Calculated properties

At the DFT (r2SCAN) level, a (131)-oriented surface of C1 N5 Ti6 (space group C2/m) (remark: on (131), N next to Ti, H to N) shows an EFS(NH3 dissociation, adjacent fragments, r²SCAN) of 0.18 eV.